{"compound": "Pb5S3Te2", "space_group": "I4/mmm, no. 139", "method": "LAK", "unit cell volume [Å³]": 640.5, "number of formula units Z": 2}
{"compound": "Cu2Au5", "space_group": "I4/mmm, no. 139", "method": "DFT-r2SCAN", "unit cell volume [Å³]": 221.8, "number of atoms in the cell": 14}
{"compound": "K3OsNb2O6(BO3)2", "space_group": "Ima2, no. 46", "method": "DFT-HSE06", "unit cell volume (Z = 4) [Å³]": 1023}
{"compound": "Mn3Co4Pt", "space_group": "P-4m2, no. 115", "method": "DFT-PBEsol", "remark": "doubtful", "volume of the conventional unit cell [Å³]": 91.13, "number of atoms in the cell": 8}
{"compound": "RuNi2Al3", "space_group": "P4/mmm", "method": "DFT-r2SCAN", "unit cell volume [Å³]": 73.92, "number of atoms in the cell": 6}
{"compound": "IrPt8", "space_group": "I4/mmm, no. 139", "method": "MACE-MPA-0 (machine-learned potential)", "unit cell volume [Å³]": 279.5, "number of atoms in the cell": 18, "volume per atom [Å³]": 15.53}
{"compound": "PdNi5B2", "space_group": "Immm, no. 71", "method": "DFT-r2SCAN", "volume of the conventional unit cell [Å³]": 162.3, "number of atoms in the cell": 16, "volume per atom [Å³]": 10.15}
{"compound": "WReS4", "space_group": "P-6m2, no. 187", "method": "rev-vdW-DF2", "unit-cell volume (6 atoms) [Å³]": 106.9}
{"compound": "ZrN (zirconium mononitride)", "space_group": "P63/mmc, no. 194", "method": "DFT-r2SCAN", "cell volume [Å³]": 48.28, "number of formula units Z": 2}
{"compound": "Mg2CdZnO4", "space_group": "I-42m, no. 121", "method": "PET-OMAD-S+D3(BJ) (machine-learned potential)", "unit cell volume [Å³]": 201.4, "number of formula units Z": 2}
{"compound": "Zr4Co3In16", "space_group": "P4/mmm, no. 123", "method": "DFT-r2SCAN", "cell volume (Z = 1) [Å³]": 482.5}
{"compound": "Ba4Fe4O11", "space_group": "P1, no. 1", "method": "DFT-r2SCAN", "cell volume V [Å³]": 786.0, "number of formula units Z": 3}
{"compound": "Y5GaN6", "space_group": "P-6m2", "method": "DFT-PBEsol", "volume of the conventional unit cell [Å³]": 191.8, "number of atoms in the cell": 12}
{"compound": "CoFe2S3", "space_group": "Imm2, no. 44", "method": "DFT-r2SCAN", "unit cell volume (Z = 2) [Å³]": 222.5}
{"compound": "CoMo", "space_group": "Pm-3m", "method": "revTPSS", "unit cell volume [Å³]": 26.40, "number of atoms in the cell": 2}
{"compound": "GaAlN2", "space_group": "P3m1, no. 156", "method": "r²SCAN+rVV10", "unit cell volume [Å³]": 43.37, "number of formula units Z": 1}